When orthorhombic TiFe2Pt3 (Pmmm) is calculated with r2SCAN meta-GGA, the worst-axis ρ_0λ is 23.3 ×10⁻¹⁶ Ω m² and the current spin polarisation P is 16 %. We ran r2SCAN with spin–orbit coupling on monoclinic AgPbCl3 (Cm) and found that its valence-band spin-splitting energy is 28 meV and its SOC-induced conduction-band spin splitting is 340 meV. When rhombohedral Sr2AgSi (R3m) is calculated with r2SCAN+rVV10, the real part of the relative permittivity at 633 nm is 1.9 and the ε″(633 nm) is 7.9. We ran r2SCAN meta-GGA on In2O(PO4) (P-1) and found that its Raman shift Δν̃ of the most intense peak is 163 1/cm, its percent of the area under the Raman spectrum due to the strongest band is 31, its Raman scattering efficiency of the most intense mode is 190 ×10⁻⁹ per cm per sr, its spectrally integrated Raman efficiency (all bands) is 620 ×10⁻⁹ per cm per sr and its ⟨ε_∞⟩ is 3.96. We ran revTPSS on Ti4Si5Ge3 (Cm) (on the lattice of Zr4Si5Ge3) and found that its DOS near E_F (about ±0.4 eV) is 0.435 states/eV per atom. When orthorhombic BaLaAuO3 (Cmcm) is calculated with r2SCAN shifted to the HSE06 gap, the refractive index along the a axis at 589 nm is 2.17, the n_b(589 nm) is 2.08 and the refractive index for 589 nm light polarised parallel to the c-axis is 2.17. When the RbLuO2(0001)/BaCu2O2(100) interface is calculated with r2SCAN+rVV10, the work per unit area to separate the interface into two free surfaces is 0.285 J/m², the shortest interfacial contact distance is 3.19 Å and the interface dipole potential is -0.795 eV. When SrAgIn (Imm2) is calculated with DFT (PBEsol), the bulk elastic modulus is 47 GPa. We ran r2SCAN+rVV10 on Nb2O5-La2O3 glass (molar ratio 58:42) (remark: a learned potential made the glass; this method failed its lab check; its conductivities tend to be low) and found that its k_AF (T = 100 K) is 0.373 W m⁻¹ K⁻¹, its k_AF (T = 150 K) is 0.491 W m⁻¹ K⁻¹, its k_AF (T = 200 K) is 0.574 W m⁻¹ K⁻¹, its k_AF (T = 250 K) is 0.634 W m⁻¹ K⁻¹, its k_AF (T = 400 K) is 0.731 W m⁻¹ K⁻¹ and its k_AF (T = 500 K) is 0.762 W m⁻¹ K⁻¹. We ran r2SCAN+rVV10 on ThS3 (Cmcm) and found that its E_above_hull is 52 meV atom⁻¹, its energy of cohesion is 5.63 eV atom⁻¹, its theoretical density is 5.15 g/cm³ and its heat of formation with spin-orbit effects included is -1.731 eV atom⁻¹. When orthorhombic Pt5Zn2Al (Pbam) is calculated with r2SCAN meta-GGA, the unscreened plasma energy of the conduction electrons is 3.98 eV, the smallest principal value of unscreened ħω_p is 3.54 eV, the ħω of the lowest plasmon is 18.26 eV, the −Re(ε)/Im(ε) at a wavelength of 633 nm is 0.47, the solar absorptance of an opaque sample is 35 % and the T_lum (film thickness 10 nm) is 20 %. We ran r2SCAN+rVV10 on the In(110)/Hf5Si3(0001) interface, coincidence cell 4 and found that its work per unit area to separate the interface into two free surfaces is 2.49 J/m², its shortest interfacial contact distance is 2.72 Å and its contact potential difference Φ(In) − Φ(Hf5Si3) is 0.950 eV.